First-principles data

crystal  space group  functional  remark  result
BaAgAs  P63/mmc, No. 194  r²SCAN with spin–orbit coupling  The undoped crystal's own electrons and holes change the coefficient by 10 μV/K or more up to 10¹⁸ per cm³ at 600 K and up to 10¹⁹ at 900 K, and the second set's often at heavier doping and lower temperature too. Those values hang on the gap, and on giving electrons and holes the same relaxation time. r2SCAN usually makes a gap too narrow. HSE06 gives these bands a gap of 0.65 eV  undoped Seebeck coefficient with scattering by density of states (300 K) -345 μV/K; undoped Seebeck coefficient with scattering by density of states (900 K) 114 μV/K
Ga2SbP  P-4m2, No. 115  r²SCAN with spin–orbit coupling  The undoped crystal's own electrons and holes change the coefficient by 10 μV/K or more up to 10¹⁸ per cm³ at 600 K and up to 10¹⁹ at 900 K, and the second set's often at heavier doping and lower temperature too. Those values, of which some even have their sign reversed, hang on the gap, and on giving electrons and holes the same relaxation time. r2SCAN usually makes a gap too narrow. HSE06 gives these bands a gap of 0.68 eV  undoped Seebeck coefficient with scattering by density of states (300 K) -397 μV/K; undoped Seebeck coefficient with scattering by density of states (600 K) -193 μV/K; undoped Seebeck coefficient with scattering by density of states (900 K) -136 μV/K